Simulation summary

- SrIr2GaSn (P4/nmm, tetragonal): r²SCAN electrons per atom (filled shells, Sn 5s) 1.4, band centre from the Fermi level (filled shells, Sn 5s) -8.21 eV, electrons per atom (filled shells, Sn 5p) 2.9, band centre from the Fermi level (filled shells, Sn 5p) -3.52 eV
- Ba6RhAu2S (R3, rhombohedral): r²SCAN electrons per atom (filled shells, Ba 5p) 6.0, band centre from the Fermi level (filled shells, Ba 5p) -14.17 eV, electrons per atom (filled shells, Rh 4d) 9.1, band centre from the Fermi level (filled shells, Rh 4d) -1.59 eV, electrons per atom (filled shells, Au 5d) 9.9, band centre from the Fermi level (filled shells, Au 5d) -4.66 eV
- C14H18Cl2N2 (C2, monoclinic): r2SCAN+rVV10 electrons per atom (filled shells, C 2p) 2.8, band centre from the valence band top (filled shells, C 2p) -4.37 eV, electrons per atom (filled shells, H 1s) 0.6, band centre from the valence band top (filled shells, H 1s) -5.63 eV, electrons per atom (filled shells, N 2p) 3.9, band centre from the valence band top (filled shells, N 2p) -7.63 eV
- BaCo6Ga12 (R-3m, rhombohedral): r²SCAN electrons per atom (filled shells, Ga 4p) 2.2, band centre from the Fermi level (filled shells, Ga 4p) -3.70 eV
- La6SiAs2S3 (C2/m, monoclinic): r2SCAN+rVV10 electrons per atom (filled shells, La 5d) 2.0, electrons per atom (filled shells, La 4f) 0.2, band centre from the Fermi level (filled shells, La 4f) -2.21 eV, electrons per atom (filled shells, Si 3p) 3.0, band centre from the Fermi level (filled shells, Si 3p) -1.23 eV, electrons per atom (filled shells, As 4s) 1.5
- C14H20N6NiS4 (P-1, triclinic): r2SCAN+rVV10 electrons per atom (filled shells, H 1s) 0.6, band centre from the valence band top (filled shells, H 1s) -6.61 eV, electrons per atom (filled shells, S 3p) 4.3, band centre from the valence band top (filled shells, S 3p) -3.55 eV
- NaYS2 (R-3m, rhombohedral): r²SCAN electrons per atom (filled shells, Y 4d) 1.7, electrons per atom (filled shells, S 3p) 4.9, band centre from the valence band top (filled shells, S 3p) -1.50 eV
- K2Cr4O13 (Pc): r²SCAN electrons per atom (filled shells, K 3p) 6.0, band centre from the valence band top (filled shells, K 3p) -10.50 eV, electrons per atom (filled shells, Cr 3d) 3.9, band centre from the valence band top (filled shells, Cr 3d) -3.66 eV, electrons per atom (filled shells, O 2p) 4.6, band centre from the valence band top (filled shells, O 2p) -2.20 eV
- CrHfTe4 (P2/m): r2SCAN+rVV10 electrons per atom (filled shells, Cr 3d) 4.9, band centre from the Fermi level (filled shells, Cr 3d) -1.91 eV, electrons per atom (filled shells, Hf 5d) 2.9, electrons per atom (filled shells, Te 5s) 1.8, band centre from the Fermi level (filled shells, Te 5s) -10.85 eV, electrons per atom (filled shells, Te 5p) 4.3
- Fe2CoZnN (P4/mmm, tetragonal): r²SCAN electrons per atom (filled shells, N 2p) 4.3, band centre from the Fermi level (filled shells, N 2p) -6.90 eV
- YPt9In2 (P4/mmm, tetragonal): r²SCAN electrons per atom (filled shells, Y 4d) 2.2, band centre from the Fermi level (filled shells, Y 4d) -3.28 eV, electrons per atom (filled shells, Pt 5d) 9.0, band centre from the Fermi level (filled shells, Pt 5d) -3.08 eV, electrons per atom (filled shells, In 5s) 1.2, band centre from the Fermi level (filled shells, In 5s) -6.20 eV
- Zr2Ir9Zn (P4/mmm, tetragonal): r²SCAN electrons per atom (filled shells, Zr 4d) 3.1, band centre from the Fermi level (filled shells, Zr 4d) -3.28 eV, electrons per atom (filled shells, Ir 5d) 7.9, band centre from the Fermi level (filled shells, Ir 5d) -3.07 eV, electrons per atom (filled shells, Zn 3d) 10, band centre from the Fermi level (filled shells, Zn 3d) -7.17 eV